Computed values

According to DFT (r2SCAN), Hf4RuZn3 [P4/mmm] (remark: metallic, and in good metals electrons carry most of the heat) has a K/G of 2.19, a longitudinal wave velocity of 4.36 km/s, a transverse sound velocity of 2.32 km/s, an average speed of sound of 2.60 km/s, a characteristic Debye temperature Θ of 298 K and a minimum phonon thermal conductivity of 0.75 W m-1 K-1.
According to DFT (r2SCAN), MgAuGa intermetallic [P-62m, hexagonal] (remark: metallic, and in good metals electrons carry most of the heat) has a K/G of 2.57, a longitudinal wave velocity of 3.80 km/s, a transverse sound velocity of 1.92 km/s, an average speed of sound of 2.16 km/s, a characteristic Debye temperature Θ of 246 K and a minimum phonon thermal conductivity of 0.63 W m-1 K-1.
According to DFT (r2SCAN), Ca2Cu3AgAl4 intermetallic [P-4m2, tetragonal] (remark: metallic, and in good metals electrons carry most of the heat) has a K/G of 2.61, a longitudinal wave velocity of 5.12 km/s, a transverse sound velocity of 2.58 km/s, an average speed of sound of 2.89 km/s, a characteristic Debye temperature Θ of 326 K and a minimum phonon thermal conductivity of 0.82 W m-1 K-1.
According to DFT (r2SCAN), KIO2F2 (potassium difluorodioxoiodate) [Pca21, orthorhombic] has a K/G of 2.78, a longitudinal wave velocity of 3.03 km/s, a transverse sound velocity of 1.49 km/s, an average speed of sound of 1.68 km/s, a characteristic Debye temperature Θ of 192 K and a minimum phonon thermal conductivity of 0.50 W m-1 K-1.
According to DFT (r2SCAN), Ca2AgAu3Ga4 [P-4m2] (remark: metallic, and in good metals electrons carry most of the heat) has a K/G of 3.54, a longitudinal wave velocity of 3.61 km/s, a transverse sound velocity of 1.64 km/s, an average speed of sound of 1.84 km/s, a characteristic Debye temperature Θ of 201 K and a minimum phonon thermal conductivity of 0.52 W m-1 K-1.
According to DFT (r2SCAN), Pd8GaSi2 (palladium gallium silicide) [C2/m, monoclinic] (remark: metallic, and in good metals electrons carry most of the heat) has a K/G of 4.16, a longitudinal wave velocity of 4.68 km/s, a transverse sound velocity of 2.00 km/s, an average speed of sound of 2.26 km/s, a characteristic Debye temperature Θ of 275 K and a minimum phonon thermal conductivity of 0.81 W m-1 K-1.
According to DFT (r2SCAN), CeZnAsN [R-3m, rhombohedral] has a K/G of 1.93, a longitudinal wave velocity of 4.87 km/s, a transverse sound velocity of 2.70 km/s, an average speed of sound of 3.01 km/s, a characteristic Debye temperature Θ of 340 K and a minimum phonon thermal conductivity of 0.83 W m-1 K-1.
According to DFT (r2SCAN), NaP5 (sodium phosphide) [Pnma, orthorhombic] has a K/G of 1.82, a longitudinal wave velocity of 5.48 km/s, a transverse sound velocity of 3.09 km/s, an average speed of sound of 3.43 km/s, a characteristic Debye temperature Θ of 370 K and a minimum phonon thermal conductivity of 0.85 W m-1 K-1.
According to DFT (r2SCAN), HgCd2 intermetallic [I4/mmm, tetragonal] (remark: metallic, and in good metals electrons carry most of the heat) has a K/G of 3.86, a longitudinal wave velocity of 2.52 km/s, a transverse sound velocity of 1.11 km/s, an average speed of sound of 1.25 km/s, a characteristic Debye temperature Θ of 131 K and a minimum phonon thermal conductivity of 0.33 W m-1 K-1.
According to DFT (r2SCAN), Ca2Pd3O8 (calcium palladium oxide) [C2/m, monoclinic] has a K/G of 2.74, a longitudinal wave velocity of 6.01 km/s, a transverse sound velocity of 2.98 km/s, an average speed of sound of 3.34 km/s, a characteristic Debye temperature Θ of 426 K and a minimum phonon thermal conductivity of 1.2 W m-1 K-1.
At the DFT (r2SCAN) level, ordered AlAs0.5P0.5 [I-42d, tetragonal] shows a K/G of 1.72, a longitudinal wave velocity of 6.94 km/s, a transverse sound velocity of 3.97 km/s, an average speed of sound of 4.41 km/s, a characteristic Debye temperature Θ of 471 K and a minimum phonon thermal conductivity of 1.1 W m-1 K-1.
According to DFT (r2SCAN), Ba2Au3InAl4 intermetallic [P-4m2, tetragonal] (remark: metallic, and in good metals electrons carry most of the heat) has a K/G of 2.21, a longitudinal wave velocity of 3.78 km/s, a transverse sound velocity of 2.01 km/s, an average speed of sound of 2.24 km/s, a characteristic Debye temperature Θ of 234 K and a minimum phonon thermal conductivity of 0.53 W m-1 K-1.